Calculated properties

Q: What does r2SCAN give for Ca2InSi2 [Cmmm]?
A: The unit cell volume is 239.8 Å³ and the number of formula units Z is 2.

Q: What does r2SCAN give for tetragonal La₃ThSi₈ [P-4m2]?
A: The unit cell volume is 257.4 Å³ and the number of atoms in the cell is 12.

Task: estimate the r2SCAN result for orthorhombic Y₂PtCuAl₄ [Amm2].
Answer: unit cell volume 296.0 Å³ and number of atoms in the cell 16

Task: estimate the PET-MAD-S 1.6 (machine-learned potential) result for Ag4Tl4S6TeSe [P1].
Answer: unit cell volume (16 atoms) 432.1 Å³ and volume per atom 27.01 Å³

Q: What does r2SCAN give for Na2Ca3S4 [R-3m]?
A: The unit cell volume (hexagonal axes) is 615.3 Å³ and the number of formula units Z is 3.

Q: What does r2SCAN+U give for rhombohedral Cs₃Pu₂Cl₉ [R-3c]?
A: The unit cell volume (hexagonal axes, Z = 6) is 2853 Å³ and the volume per atom is 33.97 Å³.

Q: What does rigid-ion Morse (force field) give for orthorhombic calcium orthostannate [Pbam]?
A: The unit cell volume (Z = 2) is 184.3 Å³ and the volume per atom is 13.16 Å³.

Q: What does r2SCAN give for monoclinic Ir₆Ge [P2₁/m]?
A: The unit cell volume is 1030 Å³ and the number of formula units Z is 10.